DFT results

- Ba2Pd12As7 [P-3]: DFT-r2SCAN product of resistivity and electron mean free path along the least favourable axis 29.0 ×10⁻¹⁶ Ω m²